Computed values

Mn6CN2 (P-31m, No. 162) / DFT (r2SCAN) (remark: metallic, and in good metals electrons carry most of the heat) / Pugh's ratio B/G: 1.07 / P-wave velocity VP: 5.79 km s⁻¹ / transverse acoustic velocity: 3.73 km s⁻¹ / mean sound speed: 4.10 km s⁻¹ / Debye temperature: 549 K / minimum lattice thermal conductivity κ_min: 1.5 W m-1 K-1